| Compound | Space group | Method | Wavenumber of the lowest-lying optical phonon at the Brillouin zone centre (negative if imaginary) [cm-1] | Directionally averaged linear coefficient of thermal expansion (CTE) at 300 K [10⁻⁶/K] | Grüneisen γ(300 K) | CP(T = 300 K) [J/(mol K)] | Entropy S at T = 298.15 K [J/(mol K)] |
|---|---|---|---|---|---|---|---|
| Sr3NF3 | Pm-3m | r2SCAN | 90.12 | 13.61 | 1.369 | 162.75 | 215.53 |